crystal & symmetry & case & method & remark & result & expt. \\
\hline
tetragonal Ca1 O12 P4 Tl2 & I$\bar{4}$ & - & r2SCAN meta-GGA & - & avg. Bader vol. (Tl) 27.1 Å^3; avg. Bader vol. (Ca) 12.2 Å^3; avg. Bader vol. (P) 3.0 Å^3; avg. Bader vol. (O) 15.9 Å^3 & - \\
rhombohedral Eu1 Rb1 S2 & R$\bar{3}$m & - & r2SCAN+rVV10 & - & NN Eu–S separation 2.82 Å; NN Rb–S separation 3.33 Å & - \\
SrAg2TeSe & P3m1 & - & r2SCAN+rVV10 & - & effective mass of electrons in the (001) plane 0.17 mₑ; electron effective mass along the c axis 0.15 mₑ & - \\
hexagonal Os2 Pu1 & P6$_3$/mmc & - & r2SCAN meta-GGA & - & G-modulus 44.0 GPa; Young's modulus (Y) 124 GPa; Poisson coefficient 0.41; ρ$_{calc}$ 19.2 g/cm³; bulk modulus of elasticity 219 GPa; universal elastic anisotropy index 0.41 & density 19.2 g/cm³ (MgZn2 type, X-ray) \\
monoclinic Ba1 Na2 O6 Si2 & P2$_1$ & - & r2SCAN meta-GGA & - & formation enthalpy -2.86 eV atom⁻¹ & - \\
triclinic O8 P2 Sr1 Zr1 & P$\bar{1}$ & Al at the Zr position & r2SCAN with HSE06 band edges & further charges may be stable & photoluminescence linewidth at 300 K for recombination of a conduction-band electron with the defect in charge state 0 0.86 eV & - \\
rhombohedral Br6 In1 Na1 Tl2 & R$\bar{3}$ & - & r2SCAN+rVV10 & - & electron density-of-states effective mass 0.93 mₑ; CB effective density of states at 300 K 2.2e+19 per cm³; energy separation to the next conduction band 2.54 eV; hole effective mass 2.7 mₑ; valence-band density-of-states effective mass 6.9 mₑ; N$_V$ (300 K) 4.6e+20 per cm³ & - \\
trigonal Fe1 Ni1 Se1 & P$\bar{3}$m1 & on the lattice of FeNiTe & rev-vdW-DF2 & doubtful: a control may not isolate what it is meant to, or may not be quite as described & magneto-crystalline anisotropy energy per atom (positive values indicate an easy axis) 0.013 meV per atom; MCA energy density (+ easy axis, − easy plane) 0.120 MJ/m³ & - \\
TiPt$_8$/6H-SiC(000$\bar{1}$) interface & - & - & r2SCAN meta-GGA & - & interfacial energy 0.16 J/m2 & - \\
hexagonal neptunium diboride & P6/mmm & - & r2SCAN meta-GGA & - & DOS near E$_F$ (about ±0.4 eV) 0.782 states/eV per atom; largest single-site spin moment (m$_{max}$) 2.937 μ_B & - \\
orthorhombic K1 O13 P4 Ta1 & P2$_1$2$_1$2$_1$ & O vacancy, site 4a at 0.1 0.4 0.92, in the growth that favours it most & r2SCAN with HSE06 band edges & further charges may be stable & midgap formation energy 0.61 eV & - \\
monoclinic Co1 Na2 O3 & C2/m & - & r2SCAN+U & - & occupation n_3d per Co atom 6.9; occupied Co 3d band centre relative to the VBM -3.33 eV; occupation n_2p per O atom 5.0; occupied O 2p band centre relative to the VBM -2.47 eV & - \\
monoclinic aluminum niobate (010) surface & C2/c & 10.1 Å film & PBEsol+DMFT & - & calculated band gap 3.81 eV & - \\
tetragonal Gd2 Ni2 O5 & P4/mmm & - & r2SCAN+U & - & hull distance 276 meV per atom; ρ$_{calc}$ 8.18 g/cm³ & - \\
junction between Si$_{0.90625}$Ge$_{0.09375}$ and Si$_{0.75}$Ge$_{0.25}$ grown on Si$_{0.25}$Ge$_{0.75}$(001) & - & - & HSE06+SOC & - & conduction band step from Si$_{0.90625}$Ge$_{0.09375}$ to Si$_{0.75}$Ge$_{0.25}$ 0.127 eV; valence band step from Si$_{0.75}$Ge$_{0.25}$ to Si$_{0.90625}$Ge$_{0.09375}$ -0.071 eV; calculated band gap of Si$_{0.90625}$Ge$_{0.09375}$ 0.648 eV; calculated band gap of Si$_{0.75}$Ge$_{0.25}$ 0.704 eV & - \\
hexagonal Mo1 Ni1 P1 & P$\bar{6}$2m & - & r2SCAN meta-GGA & - & bulk modulus B$_0$ 256 GPa & - \\